Task: estimate the r²SCAN result for the Hf-Rh-Zn-In compound HfRh4Zn2In in P4/mmm.
Answer: unscreened Drude plasma frequency ħω_p 3.72 eV, minimum unscreened plasma energy over polarizations 3.66 eV, lowest volume plasmon energy Ep 13.62 eV, solar energy absorption of an opaque layer 47 %, light transmittance τv of a 10 nm layer 22 % and spectral extent of optical hyperbolicity 0.00 eV

Task: estimate the r²SCAN result for the Y-Co compound YCo3 in R-3m.
Answer: unscreened Drude plasma frequency ħω_p 3.12 eV, minimum unscreened plasma energy over polarizations 3.06 eV, lowest volume plasmon energy Ep 14.20 eV, plasmonic figure of merit −ε′/ε″ at 633 nm 0.10, solar energy absorption of an opaque layer 38 % and light transmittance τv of a 10 nm layer 19 %

Q: What does r²SCAN give for the Mg-Rh-Cu compound MgRh2Cu in C2/m?
A: The unscreened Drude plasma frequency ħω_p is 5.36 eV, the minimum unscreened plasma energy over polarizations is 3.40 eV, the lowest volume plasmon energy Ep is 9.52 eV, the plasmonic figure of merit −ε′/ε″ at 633 nm is 0.46, the solar energy absorption of an opaque layer is 32 % and the light transmittance τv of a 10 nm layer is 22 %.

Q: What does r²SCAN give for the Nb-Be-Ga compound Nb3Be3Ga2 in Cmcm?
A: The unscreened Drude plasma frequency ħω_p is 3.02 eV, the minimum unscreened plasma energy over polarizations is 2.66 eV, the lowest volume plasmon energy Ep is 19.04 eV, the solar energy absorption of an opaque layer is 46 %, the light transmittance τv of a 10 nm layer is 25 % and the spectral extent of optical hyperbolicity is 0.00 eV.